We ran DD-RSH-CAM on Mg on the Al site (Mg(Al)) in CH10AlFN2O6P2 (space group Cmcm) (remark: further charges may be stable) and found that its (−/0) level relative to the valence band maximum is 2.80 eV and its (−/0) level's depth below the conduction band minimum is 7.31 eV. When the O vacancy (V(O)) in TaLuO4 (space group I41/a) is calculated with r2SCAN with HSE06 band edges (remark: further charges may be stable), the (+/2+) level relative to the valence band maximum is 3.55 eV, the (+/2+) level's depth below the conduction band minimum is 2.46 eV, the (0/+) level relative to the valence band maximum is 4.13 eV and the (0/+) level's depth below the conduction band minimum is 1.88 eV. We ran HSE06 on S on the Cl site (S(Cl)) in C11H16Cl3N5Pd (space group P-1) (site 2i at 0.05 0.89 0.79) and found that its (−/0) level relative to the valence band maximum is 2.27 eV and its (−/0) level's depth below the conduction band minimum is 1.59 eV. We ran DD-RSH-CAM on a H interstitial defect (H(i)) in BaPdS2O8 (space group C2/m) and found that its (0/+) level relative to the valence band maximum is 3.53 eV, its (0/+) level's depth below the conduction band minimum is 3.18 eV, its (−/0) level relative to the valence band maximum is 5.98 eV and its (−/0) level's depth below the conduction band minimum is 0.73 eV. We ran r2SCAN with HSE06 band edges on F on the Se site (F(Se)) in ordered Mg0.5Zn0.5Se0.5S0.5 (space group R3m) and found that its (−/+) level relative to the valence band maximum is 2.32 eV and its (−/+) level's depth below the conduction band minimum is 0.70 eV. When an O interstitial (O(i)) in brownmillerite-type Al2Ca2O5 is calculated with r2SCAN with HSE06 band edges (remark: further charges may be stable), the (−/0) level relative to the valence band maximum is 1.47 eV, the (−/0) level's depth below the conduction band minimum is 3.83 eV, the (2−/−) level relative to the valence band maximum is 1.51 eV and the (2−/−) level's depth below the conduction band minimum is 3.79 eV. When N on the O site (N(O)) in V2Te2O9 (space group P21/c) (site 4e at 0.19 0.64 0.95) is calculated with HSE06, the (2+/3+) level relative to the valence band maximum is 1.09 eV and the (2+/3+) level's depth below the conduction band minimum is 2.15 eV. When the O vacancy (V(O)) in Zn2YLaAs2O2 (space group P4mm) is calculated with HSE06 (remark: further charges may be stable), the (+/2+) level relative to the valence band maximum is 0.48 eV, the (+/2+) level's depth below the conduction band minimum is 1.09 eV, the (0/+) level relative to the valence band maximum is 1.28 eV and the (0/+) level's depth below the conduction band minimum is 0.30 eV. We ran HSE06 on the O vacancy (V(O)) in rhombohedral BiBaO3 (space group R-3) and found that its (0/2+) level relative to the valence band maximum is 0.49 eV and its (0/2+) level's depth below the conduction band minimum is 0.27 eV. When N on the O site (N(O)) in ZrRhNaO4 (space group Imma) (site 8h at 0 0.05 0.25) is calculated with r2SCAN with HSE06 band edges, the (0/+) level relative to the valence band maximum is 0.84 eV, the (0/+) level's depth below the conduction band minimum is 2.24 eV, the (−/0) level relative to the valence band maximum is 1.80 eV and the (−/0) level's depth below the conduction band minimum is 1.28 eV. When Y on Al's site in alpha-Al2O3 (space group R-3c) is calculated with r2SCAN with HSE06 band edges, the (0/+) level relative to the valence band maximum is 1.20 eV and the (0/+) level's depth below the conduction band minimum is 6.89 eV. We ran r2SCAN with HSE06 band edges on interstitial H in K4Er3ScO8 (space group R-3m) (remark: 4f levels left out) and found that its (−/+) level relative to the valence band maximum is 3.62 eV and its (−/+) level's depth below the conduction band minimum is 1.88 eV. We ran HSE06 on the Sr vacancy (V(Sr)) in matlockite-type SrClF (space group P4/nmm) and found that its (0/2+) level relative to the valence band maximum is 0.81 eV, its (0/2+) level's depth below the conduction band minimum is 6.55 eV, its (2−/0) level relative to the valence band maximum is 1.82 eV and its (2−/0) level's depth below the conduction band minimum is 5.55 eV. We ran HSE06 on Ni on the Ge site (Ni(Ge)) in amorphous Ge33.33O66.67 (mean over sites) (remark: this method failed its lab check; a learned potential made the glass) and found that its (0/+) level relative to the valence band maximum is 1.67 eV, its (0/+) level's depth below the conduction band minimum is 3.55 eV, its (−/0) level relative to the valence band maximum is 1.92 eV, its (−/0) level's depth below the conduction band minimum is 3.31 eV, its (2−/−) level relative to the valence band maximum is 4.40 eV and its (2−/−) level's depth below the conduction band minimum is 0.82 eV. When the O vacancy (V(O)) in WSrO4 (space group P4/nbm) is calculated with HSE06, the (+/2+) level relative to the valence band maximum is 2.92 eV, the (+/2+) level's depth below the conduction band minimum is 2.42 eV, the (0/+) level relative to the valence band maximum is 3.55 eV, the (0/+) level's depth below the conduction band minimum is 1.78 eV, the (−/0) level relative to the valence band maximum is 5.29 eV and the (−/0) level's depth below the conduction band minimum is 0.05 eV. When F vacancy in YAlF6 (space group Fm-3m) is calculated with DD-RSH-CAM (remark: further charges may be stable), the (0/+) level relative to the valence band maximum is 10.82 eV, the (0/+) level's depth below the conduction band minimum is 3.64 eV, the (−/0) level relative to the valence band maximum is 11.97 eV and the (−/0) level's depth below the conduction band minimum is 2.49 eV. We ran HSE06 on Cl on Te's site next to Ga on Cd's site in zinc-blende CdTe (space group F-43m) and found that its (0/2+) level relative to the valence band maximum is 0.99 eV and its (0/2+) level's depth below the conduction band minimum is 0.53 eV. We ran HSE06 on O on the As site (O(As)) in Ga2CaAs2 (space group R-3m) and found that its (−/0) level relative to the valence band maximum is 0.00 eV, its (−/0) level's depth below the conduction band minimum is 0.40 eV, its (2−/−) level relative to the valence band maximum is 0.02 eV, its (2−/−) level's depth below the conduction band minimum is 0.37 eV, its (3−/2−) level relative to the valence band maximum is 0.05 eV and its (3−/2−) level's depth below the conduction band minimum is 0.34 eV. When the Zn vacancy (V(Zn)) in ZnBaPF (space group P4/nmm) is calculated with HSE06, the (2−/0) level relative to the valence band maximum is 0.28 eV and the (2−/0) level's depth below the conduction band minimum is 0.94 eV. We ran r2SCAN on F on O's site next to interstitial O in HfO2 (space group Pca21) (remark: F_O–O_i(-1) has rearranged away from the named sites; the host may rearrange around F_O–O_i(-3)) and found that its (3−/−) level relative to the valence band maximum is 4.66 eV. When a Li antisite on the Ta site (Li(Ta)) in beta-TaLi3O4 (space group C2/c) is calculated with r2SCAN with HSE06 band edges, the (3−/2−) level relative to the valence band maximum is 2.90 eV, the (3−/2−) level's depth below the conduction band minimum is 3.32 eV, the (4−/3−) level relative to the valence band maximum is 3.23 eV and the (4−/3−) level's depth below the conduction band minimum is 2.98 eV. When the O vacancy (V(O)) in SnBiSbO6 (space group P312) is calculated with DD-RSH-CAM (remark: further charges may be stable), the (0/2+) level relative to the valence band maximum is 2.29 eV, the (0/2+) level's depth below the conduction band minimum is 1.92 eV, the (2−/0) level relative to the valence band maximum is 3.62 eV and the (2−/0) level's depth below the conduction band minimum is 0.59 eV. When Sb on Sn's site in Ag2BeSnS4 (space group I-4) is calculated with HSE06, the (0/+) level relative to the valence band maximum is 1.31 eV, the (0/+) level's depth below the conduction band minimum is 0.77 eV, the (−/0) level relative to the valence band maximum is 1.71 eV and the (−/0) level's depth below the conduction band minimum is 0.37 eV. When an Al antisite on the vanadium site (Al(V)) in VAlO4 (space group C2/m) is calculated with r2SCAN with HSE06 band edges, the (−/+) level relative to the valence band maximum is 1.44 eV, the (−/+) level's depth below the conduction band minimum is 2.44 eV, the (2−/−) level relative to the valence band maximum is 2.34 eV and the (2−/−) level's depth below the conduction band minimum is 1.53 eV. We ran DD-RSH-CAM on a H interstitial defect (H(i)) in α-Ti4Bi2O11 and found that its (0/+) level relative to the valence band maximum is 3.90 eV and its (−/0) level relative to the valence band maximum is 4.27 eV. When the Mg vacancy (V(Mg)) in MgBaAsF (space group P4/nmm) is calculated with HSE06, the (2−/0) level relative to the valence band maximum is 0.55 eV and the (2−/0) level's depth below the conduction band minimum is 1.65 eV. When Mg on the La site (Mg(La)) in α-W2La2O9 (site 2i at 0.34 0.85 0.74) is calculated with HSE06, the (+/3+) level relative to the valence band maximum is 1.01 eV, the (+/3+) level's depth below the conduction band minimum is 3.48 eV, the (−/+) level relative to the valence band maximum is 1.21 eV and the (−/+) level's depth below the conduction band minimum is 3.28 eV. We ran r2SCAN with HSE06 band edges on Co on the Ga site (Co(Ga)) in monoclinic Ga2O3 (site 4i at 0.34 0 0.19) and found that its (0/+) level relative to the valence band maximum is 1.41 eV, its (0/+) level's depth below the conduction band minimum is 2.77 eV, its (−/0) level relative to the valence band maximum is 3.20 eV and its (−/0) level's depth below the conduction band minimum is 0.98 eV. We ran r2SCAN with HSE06 band edges on a Si interstitial defect (Si(i)) in rutile SnO2 (space group P42/mnm) (remark: further charges may be stable) and found that its (3+/4+) level relative to the valence band maximum is 2.60 eV, its (3+/4+) level's depth below the conduction band minimum is 0.24 eV, its (+/3+) level relative to the valence band maximum is 2.78 eV, its (+/3+) level's depth below the conduction band minimum is 0.06 eV and its (0/+) level's depth below the conduction band minimum is 0.02 eV. We ran r2SCAN with HSE06 band edges on O on the F site (O(F)) in LiSeF5 (space group Cc) (site 4a at 0.33 0.48 0.3) and found that its (−/0) level relative to the valence band maximum is 3.42 eV and its (−/0) level's depth below the conduction band minimum is 3.74 eV. We ran r2SCAN with HSE06 band edges on a H interstitial defect (H(i)) in β-ZnP2 (space group P21/c) and found that its (−/+) level relative to the valence band maximum is 0.88 eV and its (−/+) level's depth below the conduction band minimum is 0.57 eV. We ran r2SCAN with HSE06 band edges on a H interstitial defect (H(i)) in Ca3Ge2As4 (space group P21/c) (remark: further charges may be stable) and found that its (−/+) level relative to the valence band maximum is 0.86 eV and its (−/+) level's depth below the conduction band minimum is 0.36 eV.